Task: estimate the DFT-PBEsol result for Y3Fe8Ni (R-3m).
Answer: a-axis lattice constant 4.990 Å and unit-cell edge length c 24.17 Å